tetragonal Ti₃Mo₂Al [P4/mmm, tetragonal] by HSEsol => DOS near EF (about ±0.4 eV) 0.699 states/eV per atom
rhombohedral TaNbV₂O₆ [R3, rhombohedral], Mo substitutional on vanadium (Mo_V) (site 1 of 2), 1/8 substitution by HSE06 => DOS near EF (about ±0.4 eV) 0.035 states/eV per atom, electron spin polarization in an energy window around EF -58.39 %, net magnetic moment of the simulation cell (spin only) 15 μ_B, largest atomic spin magnetic moment 2.266 μ_B
orthorhombic Hf₃Rh₆Zn₂Ga [Immm, orthorhombic] by OFR2 => DOS near EF (about ±0.4 eV) 0.462 states/eV per atom
tetragonal TiPd₅Si [P4/mmm, tetragonal], neutral antisite Pd on the Ti sublattice (PdTi), calculated in a cell of 28 atoms by PBEsol => DOS near EF (about ±0.4 eV) 0.357 states/eV per atom
orthorhombic PtAg [Pmmn, orthorhombic] by OFR2 => DOS near EF (about ±0.4 eV) 0.457 states/eV per atom
orthorhombic Zr₂Zn₃Al₃ [Pmmm, orthorhombic], Ti substitutional on Zr (TiZr), 1/8 substitution by r2SCAN+SOC => DOS near EF (about ±0.4 eV) 0.282 states/eV per atom
hexagonal ScTaZn₄ [P6₃mc, hexagonal] by r²SCAN => DOS near EF (about ±0.4 eV) 0.927 states/eV per atom, VRH shear modulus G 68.76 GPa, E_Hill 173.8 GPa, C11 216.6 GPa, C12 81.67 GPa, C13 72.96 GPa
Cd2Ge2PBi2As [P1] by r²SCAN => DOS near EF (about ±0.4 eV) 0.100 states/eV per atom